Calculated properties

(100) CaGa₄O₇ surface [C2/c, #15], terminated by a half layer of CaO over 2 O by DFT-r2SCAN => unoccupied surface-state depth (Ec − Ess) 0.11 eV, azimuthally averaged tensile surface stress -0.7 N/m
BeZn4SeTe4 [Imm2], -0.75% biaxial strain in the (001) plane by DFT-PBEsol => lowest optical-branch frequency at the BZ center (negative for an imaginary mode) 44.41 cm⁻¹, mean high-frequency relative permittivity 8.503, isotropically averaged refractive index n(λ → ∞) 2.916
Y2ZrMoO8 [I-4] by AFQMC on the volume (with the RPA's size correction) => bulk modulus from auxiliary-field quantum Monte Carlo 136.7 GPa, AFQMC equilibrium volume 12.37 A^3/atom, volume correction ΔV/V from AFQMC -0.8 %
(101̄0) Li₅In₄ surface [P3̄m1, #164], terminated by Li₂In over LiIn₂ by DFT-r2SCAN => outward shift δz of outer In atoms with respect to mid-slab -0.19 angstrom
ordered W₀.₅Mo₀.₅Se₂ [Cmm2, #35], electron carriers by r2SCAN + SOC (remark: The undoped crystal's own electrons and holes change the coefficient by 10 μV/K or more up to 10¹⁸ per cm³ at 900 K, and the second set's often at heavier doping and lower temperature too. Those values hang on the gap, and on giving electrons and holes the same relaxation time. r2SCAN usually makes a gap too narrow. HSE06 gives these bands a gap of 1.43 eV) => S (600 K, doping 1e+18 cm⁻³) -673 μV/K, S (600 K, doping 1e+19 cm⁻³) -476 μV/K, S (600 K, doping 1e+20 cm⁻³) -286 μV/K, S (600 K, doping 1e+21 cm⁻³) -134 μV/K
La₃Ir₂Pd₂Ge₄ [Immm, #71] by DFT-r2SCAN => absorptive part of the interband relative permittivity at 0.5 eV 36, absorptive part of the interband relative permittivity at 0.75 eV 32, absorptive part of the interband relative permittivity at 1 eV 32, absorptive part of the interband relative permittivity at 1.25 eV 17, absorptive part of the interband relative permittivity at 1.5 eV 16, absorptive part of the interband relative permittivity at 2 eV 13
AcTe2 [P4/nmm] by r2SCAN+rVV10 => ΔHf -1.68 eV per atom
Ba₆Ag₁₆N [Im3̄m, #229] by DFT-r2SCAN => absorptive part of the interband relative permittivity at 0.5 eV 100, absorptive part of the interband relative permittivity at 0.75 eV 67, absorptive part of the interband relative permittivity at 1 eV 35, absorptive part of the interband relative permittivity at 1.25 eV 21, absorptive part of the interband relative permittivity at 1.5 eV 14, absorptive part of the interband relative permittivity at 2 eV 9.8
RbYbHfF₇ [Cmcm, #63] by DFT-r2SCAN => hafnium 5d occupation number per atom 1.4, centroid of the occupied Hf 5d PDOS (EF = 0) -10.04 eV, fluorine 2p occupation number per atom 5.6, centroid of the occupied F 2p PDOS (EF = 0) -8.97 eV
CaNiMnO(PO4)2 [Pnma] by r2SCAN+U shifted to the HSE06 gap => calculated absorption edge offset above Eg 0.77 eV, photon energy at which the direct absorption coefficient reaches 10 μm⁻¹ 4.21 eV, direct absorption coefficient at 589 nm 0.00 per μm, ideal solar conversion efficiency of a 0.5 micron thick PV cell without phonon-assisted absorption 6.7 %
GaAl₂As₃ [P3m1, #156] by r2SCAN-L => volume 22.9 A^3/atom
Y3Ag3HfSe8 [R-3m] by r2SCAN+rVV10 => Vzz at the Ag nucleus -0.96 ×10²¹ V/m², asymmetry parameter η of the Ag EFG tensor 0.48, Vzz at the Y nucleus 1.79 ×10²¹ V/m², asymmetry parameter η of the Y EFG tensor 0.23, Vzz at the Hf nucleus 0.32 ×10²¹ V/m², asymmetry parameter η of the Hf EFG tensor 0.00